Compound	Symmetry	System	lab value	Method	Remark	Result
Bi3ScS6	R-3	-	-	r2SCAN and r2SCAN+rVV10	-	frequency of the highest polar LO mode 347 cm^-1
Ba2PdZn2	No. 12	-	-	DFT (r2SCAN)	-	volume 30.2 Å³/atom
zinc-blende MgTe	-	-	-	DFT (PBEsol)	doubtful: two programs disagree under PBEsol	direction-averaged CLTE at 300 K 3.702 ppm/°C
CrRuAs2	No. 31	-	-	DFT (r2SCAN)	-	plasma frequency ωp 2.85 eV; √⟨v_F²⟩ 3.63 ×10⁵ m/s; product of electrical resistivity ρ and carrier mean free path λ 23.2 ×10⁻¹⁶ Ω m²; minimum plasma frequency 2.33 eV; largest intraband plasma frequency 3.43 eV; best-axis ρλ 16.0 ×10⁻¹⁶ Ω m²
KCr3S5	C2/m	at 600 K	-	DFT (r2SCAN)	-	frequency at which the normalised accumulated lattice thermal conductivity reaches 50% 72 cm^-1; frequency at which the normalised accumulated lattice thermal conductivity reaches 90% 182 cm^-1
Ca3Mg2Ag3	No. 193	-	-	DFT (r2SCAN)	-	NN Ca–Ag separation 2.91 Å; Mg–Mg nearest-neighbor distance 3.01 Å
BeZn2Te3	No. 156	at 0.5 GPa	-	hybrid DFT (HSE06)	-	cell parameter a 4.211 Å; lattice parameter c 10.36 Å; ρ_calc 5.456 g/cm^3; avg. NN distance rNN 2.539 Å; shortest Te nearest-neighbour distance 2.427 Å; first-shell Te bond distance (max.) 2.644 Å
GeAsTeSe glass (atomic ratio Ge:As:Te:Se = 24:31:8:37)	-	-	-	r2SCAN+rVV10	a learned potential made the glass	high-frequency relative permittivity (ε∞) 10.4; static relative permittivity 15.4
K2ScPuO6	No. 225	-	-	r2SCAN+U	-	formation energy relative to the convex hull 18 meV/atom; ρ_calc 5.52 g/cm^3
LaPd9Au3	No. 12	-	-	DFT (r2SCAN)	-	L* value 80; CIE a* -1; b* coordinate in CIELAB colour space 3; CIELAB chroma C* 3
C24H24FeN6O2Se2	No. 2	-	-	r2SCAN+rVV10	-	E_form -0.07 eV atom⁻¹
Ti2TaPtN	P4/mmm	-	-	DFT (r2SCAN)	-	average volume of titanium atoms by Bader partitioning 9.6 Å³; average volume of tantalum atoms by Bader partitioning 13.9 Å³; average volume of platinum atoms by Bader partitioning 26.6 Å³; average volume of nitrogen atoms by Bader partitioning 10.2 Å³
Ca2SnN2	No. 64	-	-	DFT (r2SCAN)	-	average net Bader charge per Ca atom 1.46 e; average net Bader charge per Sn atom 0.63 e; average net Bader charge per N atom -1.77 e
BaCoNiGe2	No. 119	-	-	DFT (r2SCAN)	-	average volume of barium atoms by Bader partitioning 26.3 Å³; average volume of cobalt atoms by Bader partitioning 14.8 Å³; average volume of nickel atoms by Bader partitioning 15.1 Å³; average volume of germanium atoms by Bader partitioning 22.6 Å³
Ca3CdON2	No. 123	-	-	hybrid DFT (HSE06)	-	calculated VBM–CBM gap 0.67 eV
TiPtGa2	No. 123	-	-	DFT (r2SCAN)	-	E_form -0.66 eV atom⁻¹
CsCl-type RhAl	-	-	-	DFT (r2SCAN)	-	average on-site harmonic force constant for rhodium 200 N/m; average on-site harmonic force constant for aluminum 152 N/m
Sr3ZnNiO6	No. 167	at 600 K	-	r2SCAN+U	-	Λ_median of heat-carrying phonons 12 nm; median group velocity vg of the heat carriers 3.2 km s⁻¹; median lifetime of the phonons responsible for heat conduction 3.4 ps
LiScO2	No. 141	H interstitial (H_i)	-	hybrid DFT (HSE06)	-	(1+/1-) charge transition level above the VBM 4.42 eV; (1+/1-) charge transition level below the CBM 1.33 eV
MgCu3Zn3	P63/m	-	-	DFT (r2SCAN)	-	volume 13.3 Å³/atom
CoGeTeO6	No. 163	at 600 K	-	r2SCAN+U	-	κL ∥ a (within one 100 nm grain) 5.1 W/m·K; intragranular κ_lat along the b axis (grain size 100 nm) 5.1 W/m·K; lattice thermal conductivity along the c axis within a single 100 nm grain 3.3 W/m·K
CaC2-type CeC2	-	-	ordered moment = 1.74 μB (tetragonal, for Ce, 4.2 K)	DFT (r2SCAN)	-	maximum local spin magnetic moment μ_spin within a sphere 0.73 μB
Cu4Se3Br	Pmn21	-	-	DFT (r2SCAN)	-	average volume of copper atoms by Bader partitioning 14.6 Å³; average volume of selenium atoms by Bader partitioning 26.8 Å³; average volume of bromine atoms by Bader partitioning 28.9 Å³
CsYbBr3	No. 221	holes	-	r2SCAN + spin-orbit coupling	The undoped crystal's own electrons and holes change the coefficient by 10 μV/K or more up to 10¹⁸ per cm³ at 300 K, up to 10²⁰ at 600 K and up to 10²¹ at 900 K, and the second set's often at heavier doping and lower temperature too. Those values, of which some even have their sign reversed, hang on the gap, and on giving electrons and holes the same relaxation time. r2SCAN usually makes a gap too narrow. HSE06 gives these bands a gap of 2.36 eV; The holes are so heavy that they may hop rather than move in bands, which the calculation assumes	(S²σ/τ)_max at T = 300 K 4.9 ×10¹⁰ W/(m K² s); (S²σ/τ)_max at T = 600 K 2.7 ×10¹⁰ W/(m K² s)
Ta2P3	No. 187	-	-	vdW-DF	-	E_form -0.59 eV atom⁻¹
BaSiTeO6	No. 149	-	-	DFT (r2SCAN)	-	B/G ratio 2.07; speed of longitudinal sound waves 6.10 km s⁻¹; transverse sound velocity 3.31 km s⁻¹; average sound velocity 3.69 km s⁻¹; θD 456 K; lower limit of lattice thermal conductivity 1.2 W/m·K
SrCaSn2S4	No. 10	-	-	r2SCAN + spin-orbit coupling	-	spin splitting ΔEVB 0.00 meV; valence-band spin-splitting strength αv 0.00 eV Å; conduction band spin-splitting energy 0.00 meV; SOC-induced spin-splitting parameter α (conduction band) 0.00 eV Å
high-pressure clinoenstatite (MgSiO3)	-	-2.25% biaxial strain in the (001) plane, other dimensions held	-	rigid-ion Morse (force field)	-	frequency of the lowest Γ-point optical mode (negative values denote imaginary frequencies) 97.90 cm^-1
FeRhAs6	No. 12	-	-	DFT (r2SCAN)	-	elastic modulus c44 77.2 GPa; elastic modulus c55 88.7 GPa; elastic modulus c66 76.7 GPa; elastic modulus c15 4.9 GPa; elastic modulus c25 1.1 GPa; elastic modulus c35 -4.4 GPa
SrCO3(10-11)	No. 194	-	-	DFT (r2SCAN)	may be polar	surface energy per unit area 0.95 J/m^2
Cs2Cu2TiSe4	No. 132	at 300 K	-	r2SCAN+rVV10	-	frequency at which the normalised accumulated lattice thermal conductivity reaches 50% 39 cm^-1; frequency at which the normalised accumulated lattice thermal conductivity reaches 90% 89 cm^-1
InNbP2O8	No. 12	at 3 GPa	-	HSE06+BSE	-	binding energy E_bind of the lowest momentum-direct exciton 0.621 eV; optical gap (lowest bright exciton) 1.868 eV